formula, symmetry, case, theory, remark, result
ordered Cd₀.₅Mg₀.₅O, P4/mmm, -, DFT-HSE06, -, theoretical band gap 1.9 eV
Sr₂BaTe₃, P3̄m1, p-type carriers, r2SCAN + spin-orbit coupling, -, Seebeck coefficient at 600 K (doping 1e+18 per cm³) 561 μV/K; Seebeck coefficient at 600 K (doping 1e+19 per cm³) 364 μV/K; Seebeck coefficient at 600 K (doping 1e+20 per cm³) 178 μV/K
AuSrBaGe₃, Fmmm, -, DFT-r2SCAN, -, reflectance (450 nm) 41 %; reflectance (550 nm) 43 %; reflectance (633 nm) 43 %; reflectance (650 nm) 42 %
YTlTe₄, I4/mcm, temperature: 300, "Boltzmann equation in PET-MAD, on a structure that the potential relaxed and DFT didn't", -, share of the lattice thermal conductivity that is tunnelling between modes at 300 K by the Boltzmann equation in a learned potential 16.74 %; share of the heat-carrying phonons' scattering that is by four-phonon collisions at 300 K by the Boltzmann equation in a learned potential 18.3 %; free path beyond which half of the heat is carried at 300 K by the Boltzmann equation in a learned potential 7.5 nm; lattice thermal conductivity along a at 300 K by the Boltzmann equation in a learned potential 0.70 W/(m K); lattice thermal conductivity along b at 300 K by the Boltzmann equation in a learned potential 0.70 W/(m K); lattice thermal conductivity along c at 300 K by the Boltzmann equation in a learned potential 0.23 W/(m K)
CrPb₂KBr₈, P2/m, -, r2SCAN+U+rVV10, -, "sizes of spin moments (with spin-orbit coupling, Cr) 2.93 μB"
AuSmBaTe₃, Cmcm, -, r2SCAN+rVV10 shifted to the HSE06 gap, 4f levels left out, theoretical onset above band gap 0.67 eV; onset of direct absorption at 10 per μm 2.63 eV; direct absorption at 589 nm 3.7 per μm; efficiency of an ideal solar cell 0.5 μm thick by direct absorption 18.9 %
Ni(O2)2F2, Pca21, -, r2SCAN+rVV10, -, mean electron mass 28.00 m_e
CsRbSiSeS2, C2/m, -, r2SCAN+rVV10 shifted to the HSE06 gap, -, refractive index at long wavelengths 1.93; electronic permittivity 3.73; refractive index at 589 nm 1.99; birefringence at long wavelengths 0.118; birefringence at 589 nm 0.143; Abbe number 22
Fm-3m Ir(111) on P3121 GeO2(10-11), -, -, r2SCAN+rVV10, -, shortest distance across 1.98 Å
Cd3ZnSe3Te, Pmm2, -, Stillinger-Weber (force field), -, bulk modulus 54 GPa
C₁₆H₂₀BrN, P2₁, -, r2SCAN+rVV10, -, mean electron mass 7.30 m_e
C4H3N3O, Pna21, -, r2SCAN+rVV10, -, hole mass (along a) 3.7 m_e; hole mass (along c) 9.6 m_e
HfGeSi, Cmcm, -, DFT-r2SCAN, -, theoretical band gap 0.0 eV
InMn₂O₄, I4₁/amd, -, r2SCAN+U, -, density 5.62 g/cm³
GaSbSSe₃, P1, -, DFT-r2SCAN, -, lowest optical phonon at the zone centre (negative if imaginary) 46.88 cm⁻¹; mean electronic relative permittivity 6.356; long-wavelength refractive index (mean over directions) 2.521
tetragonal CsAgO(101)/orthorhombic Ag₂SO₄(001) interface, -, -, r2SCAN+rVV10, -, work of separation 0.432 J/m²; shortest distance across 2.24 Å; interface dipole -2.21 eV
LaMgON, Pca21, -, r2SCAN shifted to the HSE06 gap, -, theoretical onset above band gap 0.10 eV; onset of direct absorption at 10 per μm 3.65 eV; direct absorption at 589 nm 0.00 per μm; efficiency of an ideal solar cell 0.5 μm thick by direct absorption 9.7 %
SbTeO₃Cl, R32, -, DFT-r2SCAN, -, density 4.39 g/cm³; energy above competing phases 79 meV/atom; cohesive energy 3.56 eV/atom
NaTiO(AsO4), P21/c, -, DFT-HSE06, -, theoretical least direct gap 4.87 eV; theoretical band gap with spin-orbit coupling 4.82 eV
KNiSO₄F, Pna2₁, -, r2SCAN+U, -, electron density of states mass 5.5 m_e; effective density of conduction states at 300 K 3.3e+20 per cm³; distance to the next conduction band of its spin 0.07 eV; hole mass 5.9 m_e; hole density of states mass 5.0 m_e; effective density of valence states at 300 K 2.8e+20 per cm³
TiSrLi₂O₄, P3₁21, -, DFT-r2SCAN, -, distance to the next valence band 0.00 eV
Sr2Pd2In, Fdd2, -, DFT-r2SCAN, -, interband ε2 (3 eV) 6.4; interband ε2 (5 eV) 3.9
V₂MoBaO₈, P3̄m1, -, r2SCAN+SOC, -, net moment 0.2 μB/atom
Y2FeGa3, P63/mmc, -, DFT-r2SCAN, -, mean Bader charge (Y) 1.46 e; mean Bader charge (Fe) -0.36 e; mean Bader charge (Ga) -0.85 e